Cl2Ga (Pnna, orthorhombic) | PBEsol | unit cell volume (24 atoms) 636.1 Å³
RbLi2InBr5Cl (P1) | r2SCAN | unit-cell volume 321.5 Å³ | number of formula units Z 1
Ge3Pb (I-42d, tetragonal) | PBEsol | conventional cell volume 428.7 Å³ | number of atoms in the cell 16
Ga2Mo (Cmcm, orthorhombic) | r2SCAN | unit cell volume (Z = 4) 181.3 Å³ | volume per atom 15.11 Å³
Cl6CoRbSc (C2, monoclinic) | r2SCAN+U+rVV10 | cell volume 512.5 Å³ | number of atoms in the cell 18
cubic Ag2O (Pn-3m, cubic) | r2SCAN+D3(BJ)-ATM | unit cell volume (Z = 2) 106.4 Å³ | volume per atom 17.74 Å³
Co2GeSn (P21/c, monoclinic) | r2SCAN | volume of the unit cell (16 atoms) 233.0 Å³ | volume per atom 14.56 Å³
MgPt2Ga (P63/mmc) | r2SCAN | conventional cell volume (8 atoms) 132.8 Å³
Hg5S2SeTe2 (I-4m2, tetragonal) | r2SCAN | unit cell volume 606.5 Å³ | number of formula units Z 2 | volume per atom 30.33 Å³
Ag2CuNbS3Te (Cc, monoclinic) | HSE06 | volume of the conventional unit cell (32 atoms) 861.9 Å³
CuKO (I4/mmm, tetragonal) | PET-OMAD-S (machine-learned potential) | unit cell volume (24 atoms) 462.0 Å³
CsSrVO4 (P21/m) | PBE | cell volume V (Z = 2) 293.7 Å³
Sc5Sn3 (I4/mcm) | r2SCAN | unit-cell volume (32 atoms) 745.3 Å³
CuS2Sb (Pnma, orthorhombic) | PBE+D3(BJ) | cell volume 320.7 Å³ | number of formula units Z 4
CO2 (Pnma, orthorhombic) | PET-MAD-S 1.6+D3(BJ) (machine-learned potential) | cell volume (12 atoms) 170.7 Å³
O3SnZr (Amm2, orthorhombic) | AM05 | volume of the unit cell (10 atoms) 143.9 Å³
CaCu2Sb2Sr3 (P-4m2, tetragonal) | r2SCAN | unit cell volume 232.3 Å³ | number of formula units Z 1
AuCl3IRb2 (Cmmm, orthorhombic) | r2SCAN+rVV10 | unit-cell volume 911.7 Å³ | number of atoms in the cell 28
CaAu2Al2 (P4/nmm) | r2SCAN | unit-cell volume 201.2 Å³ | number of formula units Z 2 | volume per atom 20.12 Å³
Ge2NiRu (Pmn21, orthorhombic) | r2SCAN | volume of the conventional unit cell 112.8 Å³ | number of atoms in the cell 8
Ti2FeIr (Fm-3m) | PBEsol | unit cell volume 219.3 Å³ | number of formula units Z 4
O7V3 (R3m, rhombohedral) | r2SCAN+U | unit cell volume (hexagonal axes, 90 atoms) 3000 Å³
Hg3MgTe4 (P-43m, cubic) | HISS | unit cell volume 274.7 Å³ | number of atoms in the cell 8 | volume per atom 34.34 Å³
Au2MnSc (P4/mmm, tetragonal) | MACE-MPA-0 (machine-learned potential) (remark: not the ground state) | volume of the unit cell (4 atoms) 71.61 Å³